* L12 Ir<sub>3</sub>Ti (No. 221): r2SCAN meta-GGA magnetic moment per formula unit 0.00 μB
* rhombohedral V<sub>2</sub>O<sub>3</sub>: HSE06 hybrid DFT (remark: the magnetic order is undecided) net moment per formula unit 0.00 μB
* CuAg<sub>2</sub>PS<sub>4</sub> (No. 31): r2SCAN+rVV10 net magnetic moment 0.00 μB per formula unit
* mullite-type Ga<sub>4</sub>Bi<sub>2</sub>O<sub>9</sub>: r2SCAN+rVV10 magnetic moment 0.00 μB/formula unit
* Sn<sub>5</sub>Cr<sub>3</sub>Li<sub>4</sub>O<sub>16</sub> (No. 8): r2SCAN+U magnetic moment per formula unit 0.00 μB
* YbEuLi<sub>4</sub>O<sub>4</sub> (No. 164): r2SCAN meta-GGA magnetic moment 7.28 μB per formula unit
* VCoY<sub>2</sub>N<sub>4</sub> (No. 12): r2SCAN meta-GGA magnetic moment per formula unit 1.00 μB
* Bi<sub>2</sub>PbZn<sub>8</sub>Ni<sub>10</sub> (No. 139): r2SCAN meta-GGA net moment per formula unit 0.00 μB
* Ni<sub>4</sub>Li<sub>3</sub>Si<sub>2</sub> (No. 164): r2SCAN meta-GGA total spin moment 0.00 μB per formula unit
* WMgO<sub>4</sub> (No. 2): r2SCAN meta-GGA net moment 0.00 μB/formula unit
* In<sub>2</sub>SrP<sub>2</sub> (No. 194): r2SCAN+rVV10 net moment per formula unit 0.00 μB
* Re<sub>3</sub>HSe<sub>4</sub> (No. 2): r2SCAN+rVV10 net moment 0.00 μB/formula unit
* CdS<sub>2</sub> (No. 14): r2SCAN+rVV10 total magnetic moment 0.00 μB per formula unit
* Ti<sub>3</sub>Ge (No. 63): r2SCAN meta-GGA total spin moment per formula unit 0.00 μB
* Sn<sub>4</sub>InSb<sub>7</sub> (No. 164): optB88-vdW total spin moment per formula unit 0.00 μB
* Al<sub>2</sub>Cs<sub>2</sub>As<sub>2</sub>O<sub>7</sub> (No. 164): r2SCAN meta-GGA net moment 0.00 μB/formula unit